{"formula": "Ag2CuCoO4", "sg": "P2/m", "xc": "r²SCAN+U", "cell volume per atom [Å³/atom]": 11}
{"formula": "SnCa2Se4(010) surface", "sg": "Pbam, no. 55", "case": "5.8-Å-thick slab", "xc": "HSE06", "E_vac − E_VBM [eV]": 5.7}
{"formula": "ordered Mg0.5Zn0.5KF3", "sg": "Fm-3m, no. 225", "xc": "LDA", "cell volume per atom [Å³/atom]": 12}
{"formula": "Pd8Sb2As", "sg": "C2/m, no. 12", "xc": "r²SCAN", "D(EF) [per eV per atom]": 0.30}
{"formula": "AlInZn", "sg": "P4/nmm, no. 129", "xc": "HSE06", "cell volume per atom [Å³/atom]": 20}
{"formula": "RuPuB4", "sg": "Pbam, no. 55", "xc": "r²SCAN", "⟨V_Bader⟩(Pu) [Å3]": 16.3, "⟨V_Bader⟩(Ru) [Å3]": 13.4, "⟨V_Bader⟩(B) [Å3]": 7.9}
{"formula": "SnGeSe2", "sg": "P4/mmm", "xc": "rVV10", "cell volume per atom [Å³/atom]": 26}
{"formula": "As2SO6", "sg": "P21212, no. 18", "case": "Cu interstitial, under the most favorable growth conditions for the defect", "xc": "r²SCAN+rVV10 with HSE06 band edges", "midgap formation energy [eV]": 2.06}